Computed values

BaZrN$_2$ in P4/nmm, (101) facet, top layer Ba, then N, from the bulk band edges / r2SCAN / surface ionization energy: 2.66 eV
CePaV$_2$O$_8$ in C2 / r2SCAN+U / electron mass (at 4° from a): 8.7 m_e / electron mass (along b): 31 m_e / electron mass (at 4° from the normal to the ab plane): 48 m_e
Sc$_4$Te$_4$Se in C2/m, (110) facet, thickness t = 11.3 Å / LDA (remark: doubtful: it includes the strain energy of another functional's geometry) / surface energy: 1.09 J/m2
YGe$_2$ in Cmcm / r2SCAN / formation energy: -0.66 eV/atom
Sr$_5$Ag$_2$Au in I4/mcm / r2SCAN / bulk modulus: 27 GPa
Sc6HfIn5 in Immm / r2SCAN / nearest neighbours (Sc–In): 3.06 Å / nearest neighbours (Hf–In): 3.16 Å
Sr$_5$Sn$_2$P$_6$ in Pbam, mobile holes (h⁺) / r2SCAN+SOC (remark: The undoped crystal's own electrons and holes change the coefficient by 10 μV/K or more up to 10¹⁸ per cm³ at 600 K and up to 10¹⁹ at 900 K, and the second set's often at heavier doping and lower temperature too. Those values hang on the gap, and on giving electrons and holes the same relaxation time. r2SCAN usually makes a gap too narrow. HSE06 gives these bands a gap of 1.02 eV) / Seebeck coefficient at 300 K (doping 1e+18 per cm³): 567 μV/K / Seebeck coefficient at 300 K (doping 1e+19 per cm³): 368 μV/K / Seebeck coefficient at 300 K (doping 1e+20 per cm³): 171 μV/K / Seebeck coefficient at 300 K (doping 1e+21 per cm³): 22 μV/K
Sr$_2$Cu$_2$S$_3$ in C2/m / r2SCAN / electron density of states mass: 0.81 m_e / effective density of conduction states at 300 K: 1.8e+19 per cm³ / distance to the next conduction band: 1.51 eV / hole mass: 1.1 m_e / hole density of states mass: 1.7 m_e / effective density of valence states at 300 K: 5.5e+19 per cm³
CaPdGa in Pnma / r2SCAN / plasma frequency: 4.24 eV / rms Fermi velocity: 4.94 ×10⁵ m/s / resistivity times mean free path: 14.5 ×10⁻¹⁶ Ω m² / lowest plasma frequency: 3.15 eV / highest plasma frequency: 5.08 eV / resistivity times mean free path along best axis: 10.8 ×10⁻¹⁶ Ω m²
Li$_5$SbSe in I4$_1$md / r2SCAN / formation energy: -0.98 eV/atom
full-Heusler Co$_2$FeSi, substitutional ruthenium on the cobalt site, 1 out of 16 / HSEsol (remark: doubtful) / net spin moment of the cell: 47 μB
MgZrCo$_2$ in Fm$\bar{3}$m, biaxial ε$_∥$ = +4.5%, (110) plane / rSCAN / computed band gap: 0.00 eV